DFT results

We ran DFT-r2SCAN on CaLaNi6Pd2B2 in P6/mmm and found that its quadrupole coupling size (La) is 58.0 MHz, its highest NQR line (La) is 12.4 MHz, its field gradient Vzz (Ni) is -3.48 ×10²¹ V/m², its field gradient's asymmetry (Ni) is 0.67, its quadrupole coupling size (Ni) is 13.6 MHz and its highest NQR line (Ni) is 7.31 MHz.
We ran DFT-r2SCAN on the barium tantalum niobium oxide Ba2TaNb4O9 in P4/mmm and found that its quadrupole coupling size (Ta) is 2663 MHz and its highest NQR line (Ta) is 571 MHz.
We ran r2SCAN+rVV10 on La3RuBi intermetallic in Pnma and found that its quadrupole coupling size (Bi) is 38.3 MHz and its highest NQR line (Bi) is 6.08 MHz.
When Zn4OF6 in P42/nmc is calculated with DFT-r2SCAN, the quadrupole coupling size (O) is 0.669 MHz and the highest NQR line (O) is 0.201 MHz.
We ran DFT-r2SCAN on KCuP2O6 in C2/c and found that its quadrupole coupling size (Cu) is 48.1 MHz, its highest NQR line (Cu) is 24.2 MHz, its field gradient Vzz (P) is -8.13 ×10²¹ V/m² and its field gradient's asymmetry (P) is 0.52.
When Pa2ScB6C3 in P6/mmm is calculated with DFT-r2SCAN, the quadrupole coupling size (B) is 0.995 MHz, the highest NQR line (B) is 0.519 MHz, the field gradient Vzz (C) is -1.82 ×10²¹ V/m² and the field gradient's asymmetry (C) is 0.62.
We ran r2SCAN+U on NaSmCoWO6 in P21 and found that its quadrupole coupling size (Co) is 100 MHz, its highest NQR line (Co) is 21.5 MHz, its field gradient Vzz (W) is 8.05 ×10²¹ V/m² and its field gradient's asymmetry (W) is 0.45.
When Y5Ru2In2 in Cmce is calculated with DFT-r2SCAN, the quadrupole coupling size (In) is 180 MHz and the highest NQR line (In) is 27.7 MHz.
We ran DFT-r2SCAN on CsRbMgSn intermetallic in Amm2 and found that its quadrupole coupling size (Rb) is 8.01 MHz, its highest NQR line (Rb) is 4.06 MHz, its field gradient Vzz (Mg) is -4.03 ×10²¹ V/m², its field gradient's asymmetry (Mg) is 0.12, its quadrupole coupling size (Mg) is 19.4 MHz and its highest NQR line (Mg) is 5.80 MHz.
We ran DFT-r2SCAN on CaSc2Ni2 intermetallic in P4/mbm and found that its quadrupole coupling size (Sc) is 16.4 MHz, its highest NQR line (Sc) is 3.52 MHz, its field gradient Vzz (Ni) is -3.69 ×10²¹ V/m², its field gradient's asymmetry (Ni) is 0.98, its quadrupole coupling size (Ni) is 14.5 MHz and its highest NQR line (Ni) is 8.31 MHz.
When the strontium calcium palladium oxide SrCaPdO3 in C2/m is calculated with DFT-r2SCAN, the quadrupole coupling size (Ca) is 2.34 MHz and the highest NQR line (Ca) is 0.501 MHz.
When CaMg4Pd2 intermetallic in P42/mnm is calculated with DFT-r2SCAN, the quadrupole coupling size (Mg) is 6.45 MHz, the highest NQR line (Mg) is 1.87 MHz, the field gradient Vzz (Pd) is 3.75 ×10²¹ V/m², the field gradient's asymmetry (Pd) is 0.77, the quadrupole coupling size (Pd) is 59.8 MHz and the highest NQR line (Pd) is 16.4 MHz.
When MnV2O5 in Cmcm is calculated with r2SCAN+U, the quadrupole coupling size (V) is 5.50 MHz and the highest NQR line (V) is 1.12 MHz.
When La6SbAs2S3 in C2/m is calculated with r2SCAN+rVV10, the quadrupole coupling size (As) is 9.95 MHz and the highest NQR line (As) is 4.99 MHz.
When ThOsH6 in R-3m is calculated with DFT-r2SCAN, the quadrupole coupling size (H) is 0.077 MHz and the highest NQR line (H) is 0.065 MHz.
We ran r2SCAN+rVV10 on the cesium nickel neptunium selenide CsNiNpSe3 in P21/m and found that its quadrupole coupling size (Ni) is 15.7 MHz and its highest NQR line (Ni) is 9.00 MHz.